r2SCAN with HSE06 band edges predicts that the oxygen vacancy (V_O) in Sr7Zr(BO3)6 (#148) (Wyckoff position 18f (0.01, 0.74, 0.8), at the chemical potential limit most favorable to the defect) has an E_form (EF at midgap) of 1.47 eV.
r2SCAN with HSE06 band edges predicts that a native oxygen interstitial (O_i) in lanthanum palladium oxide La2Pd2O5 (#84) (under the most favorable growth conditions for the defect) (remark: further charges may be stable) has an E_form (EF at midgap) of 1.67 eV.
r2SCAN+rVV10 with HSE06 band edges gives a substitutional hafnium impurity at the scandium site (Hf_Sc) in scandium indium zirconium selenide Sc3In3ZrSe8 (#166) (under the most favorable growth conditions for the defect) an E_form (EF at midgap) of 0.50 eV.
r2SCAN with HSE06 band edges gives a substitutional vanadium impurity at the copper site in AgCuHgGeS4 (#82) (under the most favorable growth conditions for the defect) (remark: further charges may be stable) an E_form (EF at midgap) of 1.01 eV.
r2SCAN with HSE06 band edges gives Cu on the Tb site in Cu1 Se7 Si1 Tb3 (#173) (at the allowed chemical potentials that minimize its formation energy) an E_form (EF at midgap) of 0.81 eV.
r2SCAN with HSE06 band edges gives a substitutional magnesium impurity at the aluminum site (Mg_Al) in TlAlGeS3 (#11) (under the most favorable growth conditions for the defect) an E_form (EF at midgap) of -0.13 eV.
r2SCAN with HSE06 band edges gives oxygen on the fluorine site (O_F) in BiB2O4F (#145) (under the most favorable growth conditions for the defect) an E_form (EF at midgap) of 0.22 eV.
r2SCAN with HSE06 band edges gives the oxygen vacancy (V_O) in MgTe2O5 (#60) (8d site (0.19, 0.21, 0.18), growth conditions most favorable to the defect) (remark: further charges may be stable) an E_form (EF at midgap) of 1.39 eV.
r2SCAN with HSE06 band edges predicts that the oxygen vacancy (V_O) in y-Y2Si2O7 (4f position, fractional coordinates 0.33, 0.08, 0.59, optimal growth conditions for forming this defect) (remark: further charges may be stable) has an E_form (EF at midgap) of 1.46 eV.
r2SCAN with HSE06 band edges gives a substitutional nitrogen impurity at the sulfur site (N_S) in Ag3Cu3P2S8 (#1) (Wyckoff position 1a at (0.4, 0.5, 0.78), chemical potentials most favourable to the defect) an E_form (EF at midgap) of 1.66 eV.
r2SCAN+rVV10 with HSE06 band edges gives V on Zr's site in Zr3Sn2Se8 (C2/m) (site 4h at 0 0.26 0.5, in the growth that favours it most) (remark: further charges may be stable) an E_form (EF at midgap) of 0.34 eV.
r2SCAN with HSE06 band edges gives C vacancy in Al4CO4 (Cmc21) (in the growth that favours it most) (remark: further charges may be stable) an E_form (EF at midgap) of 3.55 eV.
r2SCAN with HSE06 band edges gives aluminum at an interstitial site (Al_i) in zincblende SiC (under the most favorable growth conditions for the defect) (remark: further charges may be stable) an E_form (EF at midgap) of 4.38 eV.
r2SCAN with HSE06 band edges gives a substitutional promethium impurity at the strontium site (Pm_Sr) in Sr2(NO3)(OH)3 (#189) (reservoirs: phases into which the host would decompose) (remark: further charges may be stable) an E_form (EF at midgap) of 0.41 eV.
r2SCAN with HSE06 band edges predicts that a substitutional arsenic impurity at the tin site (As_Sn) in Nb2NiRuSn2 intermetallic (#122) (under the most favorable growth conditions for the defect) (remark: further charges may be stable) has an E_form (EF at midgap) of 0.23 eV.
r2SCAN with HSE06 band edges gives a substitutional aluminum impurity at the magnesium site (Al_Mg) in Mg2SnGeP4 (#82) (Wyckoff position 2a at (0, 0, 0), chemical potentials most favourable to the defect) (remark: further charges may be stable) an E_form (EF at midgap) of 0.34 eV.
r2SCAN+rVV10 with HSE06 band edges gives a native tellurium interstitial (Te_i) in Al2TeSe2 (#109) (under the most favorable growth conditions for the defect) an E_form (EF at midgap) of 1.14 eV.
r2SCAN with HSE06 band edges predicts that a substitutional carbon impurity at the phosphorus site (C_P) in marcasite-type FeP2 (under the most favorable growth conditions for the defect) (remark: further charges may be stable) has an E_form (EF at midgap) of 3.33 eV.
r2SCAN with HSE06 band edges predicts that the germanium vacancy (V_Ge) in Li4GeO4 (#63) (under the most favorable growth conditions for the defect) (remark: further charges may be stable) has an E_form (EF at midgap) of 4.13 eV.
r2SCAN with HSE06 band edges predicts that indium on the aluminum site (In_Al) in indium aluminum nitride InAlN2 (#26) (reservoirs: phases into which the host would decompose) has an E_form (EF at midgap) of 0.28 eV.
r2SCAN+rVV10 with HSE06 band edges gives copper on the lanthanum site (Cu_La) in La3CuGeSe7 (#173) (under the most favorable growth conditions for the defect) an E_form (EF at midgap) of 1.21 eV.
r2SCAN with HSE06 band edges predicts that the fluorine vacancy (V_F) in SrCuSeF (#129) (under the most favorable growth conditions for the defect) has an E_form (EF at midgap) of 2.05 eV.
r2SCAN with HSE06 band edges gives a substitutional aluminum impurity at the hafnium site (Al_Hf) in cubic Hf3N4 (reservoirs: phases into which the host would decompose) (remark: further charges may be stable) an E_form (EF at midgap) of 2.24 eV.
r2SCAN+rVV10 with HSE06 band edges gives a substitutional germanium impurity at the arsenic site (Ge_As) in As2Se3 (#62) (growth environment most conducive to this defect, lattice site 4c (0.05, 0.25, 0.17)) (remark: The perfect crystal gains by a distortion that a defect or a carrier set off in another calculation, so it is probably unstable at 0 K, and these numbers are for the undistorted form) an E_form (EF at midgap) of 0.48 eV.
r2SCAN with HSE06 band edges predicts that hydrogen at an interstitial site (H_i) in Ag2BeGeS4 (#82) (under the most favorable growth conditions for the defect) has an E_form (EF at midgap) of 1.61 eV.
r2SCAN with HSE06 band edges gives Li on Be's site in chalcopyrite BeSiAs2 (I-42d) (in the growth that favours it most) an E_form (EF at midgap) of 0.62 eV.
r2SCAN with HSE06 band edges gives cadmium on the copper site (Cd_Cu) in copper cadmium tin sulfide Cu2CdSnS4 (#31) (under the most favorable growth conditions for the defect) an E_form (EF at midgap) of 0.36 eV.
r2SCAN+rVV10 with HSE06 band edges predicts that the selenium vacancy (V_Se) in 2H-MoSe2 (under the most favorable growth conditions for the defect) (remark: The perfect crystal gains by a distortion that a defect or a carrier set off in another calculation, so it is probably unstable at 0 K, and these numbers are for the undistorted form) has an E_form (EF at midgap) of 1.91 eV.
r2SCAN+rVV10 with HSE06 band edges gives a substitutional bromine impurity at the sulfur site (Br_S) in zirconium sulfide ZrS3 (#11) (2e site at (0.74, 0.25, 0.45), most favorable growth conditions for the defect) (remark: further charges may be stable) an E_form (EF at midgap) of 0.93 eV.
r2SCAN with HSE06 band edges gives the molybdenum vacancy (V_Mo) in β-MoSi2 (#180) (under the most favorable growth conditions for the defect) an E_form (EF at midgap) of 1.63 eV.
r2SCAN+rVV10 with HSE06 band edges predicts that a substitutional magnesium impurity at the copper site (Mg_Cu) in silver copper niobium selenide AgCu2NbSe4 (#111) (under the most favorable growth conditions for the defect) (remark: further charges may be stable) has an E_form (EF at midgap) of 1.65 eV.
r2SCAN with HSE06 band edges predicts that Si on Ga's site in Ag2GaAlS4 (I-4) (in the growth that favours it most) (remark: further charges may be stable) has an E_form (EF at midgap) of 0.49 eV.